Calculated properties

[hybrid DFT (HSE06)] ferroelectric LiTaO3 in R3c, No. 161: calculated minimum vertical gap between the valence and conduction bands = 5.44 eV, calculated density = 7.46 g/cm^3, energy above the convex hull of competing phases = -38 meV per atom; vs measured: smallest direct gap 4.9 eV (298 K), density 7.45 g/cm³ (trigonal, single crystal, 298 K)
[hybrid DFT (HSE06)] Cs2RbSb2Br9 in P-3m1, No. 164: calculated minimum vertical gap between the valence and conduction bands = 2.38 eV, bandgap calculated with spin–orbit coupling (SOC) = 2.26 eV, calculated smallest direct gap including spin–orbit coupling (SOC) = 2.27 eV
[hybrid DFT (HSE06)] Rb2KMg3H9 in R-3m, No. 166: calculated minimum vertical gap between the valence and conduction bands = 4.59 eV, bandgap calculated with spin–orbit coupling (SOC) = 3.93 eV
[hybrid DFT (HSE06)] Cu2Zn(PO4)(OH)3·2H2O in P21/c, No. 14: calculated minimum vertical gap between the valence and conduction bands = 4.24 eV
[hybrid DFT (HSE06)] Sr2Bi2S5 in P-3m1, No. 164: calculated minimum vertical gap between the valence and conduction bands = 1.79 eV, bandgap calculated with spin–orbit coupling (SOC) = 1.17 eV, calculated smallest direct gap including spin–orbit coupling (SOC) = 1.17 eV
[hybrid DFT (HSE06)] FrRbCu2Te2 in Cm, No. 8: calculated minimum vertical gap between the valence and conduction bands = 1.30 eV, bandgap calculated with spin–orbit coupling (SOC) = 1.24 eV, calculated smallest direct gap including spin–orbit coupling (SOC) = 1.24 eV
[hybrid DFT (HSE06)] Ga2UBr8 in C2/m: calculated minimum vertical gap between the valence and conduction bands = 2.51 eV
[DD-RSH-CAM with spin-orbit coupling] Bi2WO6 in Pca21, on the r2SCAN structure: calculated minimum vertical gap between the valence and conduction bands = 3.91 eV